With PET-MAD-S 1.6 (machine-learned potential), we obtain for Nb2W3 (space group Fmmm, No. 69) a volume of the unit cell of 334.7 Å³ and a number of atoms in the cell of 20.
With PET-MAD-S 1.6 (machine-learned potential), we obtain for TaGeSi (space group P3212) a conventional cell volume (Z = 3) of 135.4 Å³.